rhombohedral Ag1 In1 S2 (space group R-3m, no. 166) | r²SCAN | cell volume V (hexagonal axes): 239.4 Å³ | number of atoms in the cell: 12
tetragonal Al5 As1 P4 (space group I-4, no. 82) | GGA-PBE | unit-cell volume: 427.1 Å³ | number of formula units Z: 2
cubic Li1 Pt1 V1 Zn1 (space group F-43m, no. 216) | N12 | cell volume V: 210.6 Å³ | number of formula units Z: 4
monoclinic B1 Co1 O5 Ru1 (space group P21/c, no. 14) | r²SCAN+U | unit cell volume: 335.0 Å³ | number of formula units Z: 4
monoclinic Ge1 Si3 (space group Cc, no. 9) | Tersoff (force field) | unit-cell volume: 303.3 Å³ | number of atoms in the cell: 16
BaPt3P (space group P4mm) | r²SCAN | cell volume V: 97.55 Å³ | number of formula units Z: 1
monoclinic Ag2 Br6 Rb2 Sr1 (space group C2/m, no. 12) | r²SCAN+rVV10 | volume of the unit cell (Z = 2): 776.2 Å³ | volume per atom: 35.28 Å³
W3Si4 (space group I4/mmm) | WC | conventional cell volume: 193.3 Å³ | number of atoms in the cell: 14